Calculated properties

SrSb2F12 [C2] by r2SCAN+rVV10 => intralayer electron effective mass 0.86 m_0, electron DOS effective mass 0.82 m_0, conduction band effective density of states Nc at 300 K 1.8e+19 cm⁻³, splitting between the lowest and second-lowest conduction bands 0.75 eV, mh 21 m_0, intralayer hole effective mass 15 m_0
Cu3(PO4)2 [P21/c] by HSE06 => net magnetic moment μ 0.00 Bohr magnetons per atom
K3HgNp2O9 [P-3m1] by r2SCAN => formation enthalpy -2.31 eV atom⁻¹
BaLa2WO7 [P21/c] by r2SCAN => root-mean-square displacement of Ba along one axis at 298 K 0.089 Å, root-mean-square displacement of La along one axis at 298 K 0.072 Å, root-mean-square displacement of W along one axis at 298 K 0.063 Å, root-mean-square displacement of O along one axis at 298 K 0.092 Å
NiAs-type BaO [P63/mmc], pressure: 16 GPa by PET-OMAD-S (machine-learned potential) => mean atomic volume 17.2 Å^3/atom
La3BiO7 [Cmcm], electrons by r2SCAN + spin-orbit coupling => thermoelectric power (TEP) at 300 K with doping of 1e+18 per cubic centimetre -471 uV/K, thermoelectric power (TEP) at 300 K with doping of 1e+19 per cubic centimetre -276 uV/K, thermoelectric power (TEP) at 300 K with doping of 1e+20 per cubic centimetre -109 uV/K, thermoelectric power (TEP) at 300 K with doping of 1e+21 per cubic centimetre -31 uV/K
Ag9Zn2Sn [P4/mmm] by r2SCAN => real relative permittivity (n² − k²) at 633 nm -21, imaginary part of the dielectric function at 633 nm 6.9
4H-SiC [P63mc], S on C's site next to interstitial N by HSE06 => metastable (0/+) level relative to the valence band maximum 2.90 eV, metastable (0/+) level's depth below the conduction band minimum 0.24 eV, metastable (-/0) level relative to the valence band maximum 2.80 eV, metastable (-/0) level's depth below the conduction band minimum 0.34 eV